formula  space group  method  remark  bulk over shear modulus  longitudinal sound speed [km/s]  transverse sound speed [km/s]  mean sound speed [km/s]  Debye temperature [K]  minimum lattice thermal conductivity [W/(m K)]
tetragonal Sr6ZnGa  I4/mmm  DFT (r2SCAN)  metallic, and in good metals electrons carry most of the heat  1.46  3.24  1.94  2.15  184  0.33
cubic YScAuZn  F-43m  DFT (r2SCAN)  metallic, and in good metals electrons carry most of the heat  2.71  4.10  2.04  2.29  247  0.60
hexagonal SrHfSi3O9  P-6c2  DFT (r2SCAN)  -  2.09  6.57  3.55  3.97  494  1.3
rhombohedral La4Mg3Al  R-3m  DFT (r2SCAN)  metallic, and in good metals electrons carry most of the heat  1.62  3.88  2.26  2.50  239  0.48
tetragonal TiSnAs  P4/nmm  DFT (r2SCAN)  metallic, and in good metals electrons carry most of the heat  1.63  4.24  2.47  2.74  295  0.67
Mg4PdZn  I422  DFT (r2SCAN)  metallic, and in good metals electrons carry most of the heat  2.96  4.79  2.31  2.60  291  0.74
tetragonal TiRh4Zn3  P4/mmm  DFT (r2SCAN)  metallic, and in good metals electrons carry most of the heat  2.37  5.63  2.93  3.28  409  1.1
tetragonal Cs3ZnBr5  I4/mcm  r²SCAN+rVV10  -  1.70  2.47  1.42  1.57  140  0.26
La6CN2  C2/m  r²SCAN+rVV10  metallic, and in good metals electrons carry most of the heat  3.23  3.17  1.49  1.67  167  0.39
CuFe3(PO4)4  Pm  r²SCAN+U  -  1.23  5.70  3.56  3.92  514  1.4
rhombohedral KNdS2  R-3m  r²SCAN+rVV10  -  1.56  4.74  2.78  3.09  305  0.63
monoclinic Y3NiIr  C2/m  DFT (r2SCAN)  metallic, and in good metals electrons carry most of the heat  3.47  3.71  1.69  1.91  200  0.49
orthorhombic Ba4B2ON4  Cmce  DFT (r2SCAN)  -  3.22  4.05  1.90  2.14  238  0.61
Ba2CoMnAl2F14  C2/c  r²SCAN+U  -  2.37  5.08  2.64  2.95  377  1.1
monoclinic BaGeS3  C2/m  r²SCAN+rVV10  -  2.41  3.75  1.94  2.17  219  0.49
hexagonal Co3InGe2  P6/mmm  DFT (r2SCAN)  metallic, and in good metals electrons carry most of the heat  1.62  5.45  3.17  3.52  428  1.1
triclinic Zn3Sb2(NH3)12S8·2NH3  P-1  r²SCAN+rVV10  -  2.55  3.30  1.68  1.88  253  0.75
YRuGe  I4/mmm  DFT (r2SCAN)  metallic, and in good metals electrons carry most of the heat  1.53  4.89  2.89  3.20  352  0.81
rhombohedral Sr7Y6SeF30  R-3  DFT (r2SCAN)  -  1.99  5.59  3.07  3.42  427  1.1
BaAu2GaGe  P4/nmm  DFT (r2SCAN)  metallic, and in good metals electrons carry most of the heat  2.46  3.37  1.73  1.94  204  0.47
orthorhombic LaY3Au2  Pmc2_1  DFT (r2SCAN)  metallic, and in good metals electrons carry most of the heat  2.91  3.31  1.61  1.81  178  0.40
orthorhombic ScNi2B4  Immm  DFT (r2SCAN)  metallic, and in good metals electrons carry most of the heat  1.49  8.69  5.17  5.72  826  2.5
Y2Rh2Ge  C2/c  DFT (r2SCAN)  metallic, and in good metals electrons carry most of the heat  3.33  4.55  2.11  2.37  261  0.67
tetragonal La2Co3RuP4  P-4m2  DFT (r2SCAN)  metallic, and in good metals electrons carry most of the heat  1.69  6.15  3.53  3.92  470  1.2
C12H12BF2N3O  P-1  r²SCAN+rVV10  -  2.27  3.76  1.98  2.21  317  0.99
tetragonal ScMg4In5  P4/mmm  DFT (r2SCAN)  metallic, and in good metals electrons carry most of the heat  2.62  3.85  1.94  2.17  229  0.54
orthorhombic TiV2Mo3B4  Amm2  DFT (r2SCAN)  metallic, and in good metals electrons carry most of the heat  1.37  8.72  5.30  5.86  789  2.2
tetragonal V3Rh2Pt  P4/mmm  DFT (r2SCAN)  metallic, and in good metals electrons carry most of the heat  2.15  5.80  3.11  3.47  432  1.2
tetragonal LaCoNiP2  I-4m2  DFT (r2SCAN)  metallic, and in good metals electrons carry most of the heat  1.86  5.61  3.14  3.49  411  1.0
tetragonal Pd3PtAu4  I4/mmm  DFT (r2SCAN)  metallic, and in good metals electrons carry most of the heat  4.26  3.75  1.59  1.79  211  0.60
monoclinic BaCo3(P2O7)2  P2_1/c  r²SCAN+U  -  1.97  6.09  3.35  3.73  484  1.4
monoclinic Y8Pd2Au  C2/m  DFT (r2SCAN)  metallic, and in good metals electrons carry most of the heat  3.00  3.62  1.74  1.95  193  0.44